{"formula": "LiAlO2", "sg": "Pna21, orthorhombic", "xc": "MACE-MPA-0 (machine-learned potential)", "conventional cell volume [Å³]": 168.5, "number of atoms in the cell": 16}
{"formula": "SrLaAuS3", "sg": "Cmcm, orthorhombic", "xc": "r2SCAN+rVV10", "conventional cell volume [Å³]": 581.8, "number of formula units Z": 4}
{"formula": "Y2ScInN4", "sg": "P2/m, monoclinic", "xc": "MACE-MPA-0 (machine-learned potential)", "conventional cell volume [Å³]": 107.5, "number of formula units Z": 1}
{"formula": "Ge11Si", "sg": "Cm, monoclinic", "xc": "GFN1-xTB (tight binding)", "conventional cell volume [Å³]": 580.0, "number of formula units Z": 2}
{"formula": "YIn4N5", "sg": "I-4m2, tetragonal", "xc": "PET-MAD-S 1.6 (machine-learned potential)", "conventional cell volume (20 atoms) [Å³]": 322.9, "volume per atom [Å³]": 16.14}
{"formula": "Rb2KPaO4", "sg": "P2/m, monoclinic", "xc": "DFT (r2SCAN)", "conventional cell volume (Z = 1) [Å³]": 155.3, "volume per atom [Å³]": 19.41}
{"formula": "Ag3Cu2In", "sg": "P-6m2, hexagonal", "xc": "DFT (PBE)", "conventional cell volume [Å³]": 102.1, "number of atoms in the cell": 6}
{"formula": "Ba2SnPbRh2Ge4", "sg": "Amm2, orthorhombic", "xc": "hybrid DFT (HSE06)", "conventional cell volume (20 atoms) [Å³]": 462.5}
{"formula": "Bi3SeI7", "sg": "P3m1, trigonal", "xc": "r2SCAN+rVV10", "conventional cell volume [Å³]": 444.5, "number of atoms in the cell": 11}
{"formula": "Ga3AlO6", "sg": "Cm, monoclinic", "xc": "GFN1-xTB (tight binding)", "conventional cell volume [Å³]": 222.2, "number of formula units Z": 2, "volume per atom [Å³]": 11.11}
{"formula": "Ti3HfCN3", "sg": "R3m, rhombohedral", "xc": "optB88-vdW", "conventional cell volume (hexagonal axes) [Å³]": 246.4, "number of formula units Z": 3}
{"formula": "ZrNi6Ga6", "sg": "Immm, orthorhombic", "xc": "DFT (r2SCAN)", "conventional cell volume [Å³]": 339.3, "number of formula units Z": 2}